DFT results

GGA-PBEsol gives Ag2CuSnS4 in #42 a density of 5.101 g/cm³, a mean distance to the nearest neighbour of 2.335 Å, a lattice constant a of 7.652 Å, a lattice constant b of 7.655 Å, a lattice constant c of 11.70 Å and a mean distance from the Cu site to its 4 nearest neighbours of 2.258 Å.
r²SCAN predicts that Sr2AuIn7 in P-4m2 has a density of 7.03 g/cm³.
r2SCAN+rVV10 gives amorphous hafnium tantalum titanium niobium oxide (Hf0.76Ta0.1Ti0.08Nb0.06O2.08) (remark: a learned potential made the glass) a density of 8.516 g/cm³, a Young's modulus of 129.919 GPa, a mean coordination of the cations of 6.256, a mean bond length of 2.073 Å and a formation energy of -3.547 eV/atom.
r2SCAN+rVV10 predicts that Sr(SH)I in P21/m has a density of 3.73 g/cm³, an energy above competing phases of 13 meV/atom and a cohesive energy of 3.61 eV/atom.
r²SCAN gives Y3Mg2NbN6 in #12 a density of 5.42 g/cm³, an energy above competing phases of 107 meV/atom and a cohesive energy of 5.74 eV/atom.
r²SCAN predicts that Co-Hf metallic glass (17 at.% Hf, balance Co) (remark: a learned potential made the glass) has a density of 10.507 g/cm³, a mean coordination of 12.515, a mean bond length of 2.615 Å and a formation energy of -0.036 eV/atom.
Experimentally, NiAl (Pm-3m) has a density of 5.86 g/cm³. revTPSS gives B2 NiAl in #221 a density of 6.08 g/cm³ and a states at Fermi level of 0.41 per eV per atom.
r²SCAN predicts that CaNiGa in #194 has a density of 4.66 g/cm³, a cohesive energy of 3.56 eV/atom and a states at Fermi level of 0.657 per eV per atom.
GGA-PBEsol gives Sn2V2CGe3 in #25 a density of 5.695 g/cm³, a mean distance to the nearest neighbour of 2.318 Å, a lattice constant a of 2.964 Å, a lattice constant b of 4.246 Å, a lattice constant c of 13.19 Å and a mean distance from the V site to its first shell of neighbours of 2.250 Å.
a learned potential gives a-SiAlYON (16 at.% Si, 13.4 at.% Al, 8.8 at.% Y, 55 at.% O and 6.8 at.% N) a density of 3.291 g/cm³, a number density of 77.231 atoms/nm³ and a mean coordination of the cations of 4.686.
r2SCAN+rVV10 gives amorphous hafnium silicon lutetium aluminum oxide (Si/(Hf+Si+Lu+Al) = 0.23, Lu/(Hf+Si+Lu+Al) = 0.14, Al/(Hf+Si+Lu+Al) = 0.13) (remark: a learned potential made the glass) a density of 7.044 g/cm³, a Young's modulus of 120.788 GPa, a mean coordination of the cations of 5.483, a mean bond length of 2.003 Å and a formation energy of -3.481 eV/atom.
r2SCAN+U gives ZrV2O5 in #36 a density of 4.55 g/cm³ and an energy above competing phases of 64 meV/atom.
r²SCAN gives Mg3Ag2In in P4/mmm a density of 5.726 g/cm³, a mean distance to the nearest neighbour of 2.903 Å, a lattice constant a of 3.311 Å, a lattice constant c of 10.68 Å and a mean distance from the Ag site to its 14 nearest neighbours of 3.081 Å.
r²SCAN predicts that ilmenite-type CoMnO3 has a density of 5.68 g/cm³, an energy above competing phases of -2 meV/atom and a cohesive energy of 5.03 eV/atom.
GGA-PBEsol gives Sc6SeS4 in C2/m a density of 3.89 g/cm³, an energy above competing phases of 26 meV/atom and a states at Fermi level of 0.46 per eV per atom.
r²SCAN gives C15 TiCo2 in Fd-3m a density of 7.36 g/cm³, a cohesive energy of 4.94 eV/atom and a states at Fermi level of 0.72 per eV per atom.
r²SCAN predicts that Ti2RuO6 in P-421m (no spin) has a density of 5.19 g/cm³, a cohesive energy of 6.21 eV/atom and a states at Fermi level of 0.175 per eV per atom.
r²SCAN gives ordered Hf0.5Ti0.5N in #166 a density of 9.95 g/cm³, an energy above competing phases of 41 meV/atom, a cohesive energy of 7.05 eV/atom and a states at Fermi level of 0.39 per eV per atom.
GGA-PBEsol predicts that NaLaAl4Si4 in #164 has a density of 2.98 g/cm³, an energy above competing phases of 41 meV/atom and a states at Fermi level of 0.21 per eV per atom.
r²SCAN predicts that Ti4CdC3 in #194 has a density of 5.62 g/cm³, an energy above competing phases of 8 meV/atom, a cohesive energy of 6.17 eV/atom and a states at Fermi level of 0.26 per eV per atom.
r2SCAN+rVV10 predicts that BaAs2P in #12 has a density of 4.95 g/cm³, an energy above competing phases of 11 meV/atom and a cohesive energy of 3.78 eV/atom.
r²SCAN predicts that KCu2Cl4F in #2 has a density of 2.98 g/cm³, an energy above competing phases of 17 meV/atom and a cohesive energy of 3.17 eV/atom.
r2SCAN+rVV10 predicts that amorphous Al38Zr35Si27 oxide (remark: a learned potential made the glass) has a density of 3.79 g/cm³.
r2SCAN+U predicts that pyrochlore Y2Hf2O7 has a density of 7.51 g/cm³ and an energy above competing phases of 34 meV/atom.